First-principles data

When the interface between La0.6Mg0.4O1.3 and GaN is calculated with r²SCAN with hybrid band edges (remark: a learned potential made the glass), the hole barrier height is 0.643 eV.
When Pt3Lu on amorphous Al2O3 is calculated with r²SCAN with HSE06 band edges (remark: a learned potential made the glass; doubtful), the p-type SBH is 3.729 eV.
We ran r²SCAN with hybrid band edges on the interface between Hf0.7Si0.3O2 and 4H-SiC (remark: a learned potential made the glass) and found that its hole barrier height is 2.458 eV.
When ZrO2 with an Al3Ti metal gate is calculated with r²SCAN with HSE06 band edges (remark: a learned potential made the glass; doubtful), the p-type SBH is 4.23 eV.
When Al2O3 with a Pb3Al metal gate is calculated with r²SCAN with HSE06 band edges (remark: a learned potential made the glass; doubtful), the p-type SBH is 4.40 eV.
When ZrO2 with a PbRe metal gate is calculated with r²SCAN with HSE06 band edges (remark: a learned potential made the glass; doubtful), the p-type SBH is 3.70 eV.
We ran r²SCAN+rVV10 with HSE06 band edges on the Zn(0001)/1L-BiOCl junction (remark: this method failed a lab check: a barrier's change between two contacts, against spectra) and found that its p-type SBH is 3.763 eV.
When the interface between Zr0.7La0.3O1.59N0.18 and 4H-SiC is calculated with r²SCAN with hybrid band edges (remark: a learned potential made the glass), the hole barrier height is 1.558 eV.
We ran r²SCAN with HSE06 band edges on HfO2 with a crystalline MoWN2 metal gate, with 4.5 O/nm² at the interface (remark: a learned potential made the glass; doubtful) and found that its p-type SBH is 3.191 eV.
We ran r²SCAN with HSE06 band edges on ZrO2 with a CrHf metal gate (remark: a learned potential made the glass; doubtful) and found that its p-type SBH is 4.17 eV.
When ZrO2 with a crystalline NbTaN2 metal gate, with 7 O/nm² at the interface is calculated with r²SCAN with HSE06 band edges (remark: a learned potential made the glass; doubtful), the p-type SBH is 2.752 eV.
We ran r²SCAN with HSE06 band edges on Al2O3 with a crystalline Ti3Pt metal gate, with 4.5 O/nm² at the interface (remark: a learned potential made the glass; doubtful) and found that its p-type SBH is 4.304 eV.